First-principles data

calcium iridium silver nitride (Ca$_{2}$IrAgN) in P4/mmm, #123 by DFT (r2SCAN) → (ρλ)_max (worst transport axis) 35.7 ×10⁻¹⁶ Ω m²
beryllium aluminum sulfide (BeAl$_{2}$S$_{4}$) in I$\bar{4}$2m, #121 by r2SCAN+rVV10 → magnetic moment per atom 0.0 μB per atom
GePt$_{4}$Si in P4mm, #99 by PET-OMat-S (machine-learned potential) (remark: without LO-TO splitting) → highest-frequency Γ mode without LO–TO splitting 441 cm^-1
nickel scandium oxide (NiSc$_{2}$O$_{4}$) in P$\bar{1}$, #2 by r2SCAN+U → ρ 4.57 g/cm3, ΔE vs. competing phases 49 meV/atom